{"formula": "monoclinic La2SiO5(010)/cubic KBr(100) heterojunction", "xc": "r²SCAN+rVV10 with HSE06 band edges", "valence-band offset (film minus the substrate) [eV]": -0.04, "conduction-band offset (film minus the substrate) [eV]": 0.69}
{"formula": "antiferroelectric PbZrO3(100)/rhombohedral B6P(10-11) heterojunction", "xc": "r²SCAN+rVV10 with HSE06 band edges", "valence-band offset (film minus the substrate) [eV]": 0.408, "conduction-band offset (film minus the substrate) [eV]": 0.739}
{"formula": "cubic InAs(100)/tetragonal CdZnTe2(001) [zincblende (100)] heterojunction, lattice match 4", "xc": "r²SCAN+rVV10", "remark": "not checked against measurements", "valence-band offset (film minus the substrate) [eV]": -0.19, "conduction-band offset (film minus the substrate) [eV]": -1.28}
{"formula": "cubic BaO(100)/B1 LiF(100) heterojunction", "xc": "r²SCAN+rVV10 with HSE06 band edges", "valence-band offset (film minus the substrate) [eV]": 4.08, "conduction-band offset (film minus the substrate) [eV]": -4.54}
{"formula": "zircon-type HfSiO4(101)/cubic GaN(110) heterojunction", "xc": "r²SCAN+rVV10 with HSE06 band edges", "valence-band offset (film minus the substrate) [eV]": -2.30, "conduction-band offset (film minus the substrate) [eV]": 1.99}
{"formula": "triclinic HfZrO4(001) [baddeleyite (001)]/orthorhombic Sr2Sn(100) heterojunction", "xc": "r²SCAN+rVV10 with HSE06 band edges", "valence-band offset (film minus the substrate) [eV]": -4.54, "conduction-band offset (film minus the substrate) [eV]": 0.30}
{"formula": "tetragonal AgLaOS(001)/monoclinic Te2O5(100) heterojunction", "xc": "r²SCAN+rVV10 with HSE06 band edges", "valence-band offset (film minus the substrate) [eV]": 1.68, "conduction-band offset (film minus the substrate) [eV]": 0.743}
{"formula": "cubic BP(110)/cubic GaAs(110) heterojunction", "xc": "r²SCAN+rVV10 with HSE06 band edges", "valence-band offset (film minus the substrate) [eV]": -0.154, "conduction-band offset (film minus the substrate) [eV]": 0.491}
{"formula": "pyrochlore Gd2Ti2O7(100)/monoclinic BiVO4(010) heterojunction", "xc": "r²SCAN+rVV10 with HSE06 band edges", "remark": "4f levels left out", "valence-band offset (film minus the substrate) [eV]": -1.45, "conduction-band offset (film minus the substrate) [eV]": -0.0955}
{"formula": "cubic Y3Al5O12(110)/rhombohedral NaHF2(01-12) heterojunction", "xc": "r²SCAN+rVV10 with HSE06 band edges", "valence-band offset (film minus the substrate) [eV]": 4.01, "conduction-band offset (film minus the substrate) [eV]": 0.84}
{"formula": "Fm-3m KCl(100) on P212121 As2O5(100)", "xc": "r²SCAN+rVV10 with HSE06 band edges", "valence-band offset (film minus the substrate) [eV]": 1.46, "conduction-band offset (film minus the substrate) [eV]": 4.26}
{"formula": "cubic ZnS(110)/cubic SiGe(110) heterojunction, lattice match 2", "xc": "r²SCAN+rVV10", "remark": "this method missed its lab check", "valence-band offset (film minus the substrate) [eV]": -1.85}
{"formula": "lorándite TlAsS2(001)/tetragonal PrOI(001) heterojunction", "xc": "r²SCAN+rVV10 with HSE06 band edges", "remark": "4f levels left out", "valence-band offset (film minus the substrate) [eV]": 1.69, "conduction-band offset (film minus the substrate) [eV]": -0.475}
{"formula": "chalcopyrite AgInTe2(110)/chalcopyrite AgGaTe2(110) heterojunction", "xc": "HSE06", "remark": "not checked against measurements", "valence-band offset (film minus the substrate) [eV]": 0.00, "conduction-band offset (film minus the substrate) [eV]": -0.27}
{"formula": "rhombohedral LiTaO3(11-20)/rhombohedral ZnSnO3(11-20) heterojunction", "xc": "r²SCAN+rVV10 with HSE06 band edges", "valence-band offset (film minus the substrate) [eV]": -0.42, "conduction-band offset (film minus the substrate) [eV]": 1.68}
{"formula": "tetragonal ZnGeAs2(110)/tetragonal InGaP2(100) [zincblende (110)] heterojunction", "xc": "HSE06", "remark": "not checked against measurements", "valence-band offset (film minus the substrate) [eV]": 0.45, "conduction-band offset (film minus the substrate) [eV]": -0.30}